DFT results

When MgTi3N4 (space group Pm-3m) is calculated with PBEsol, the compression modulus is 270 GPa. When Cr substituting for Fe in BaLa2FeS5 (space group I4/mcm) (1 in 4) is calculated with SevenNet-l3i5 (machine-learned potential), the substitution energy E_sub is -0.10 eV.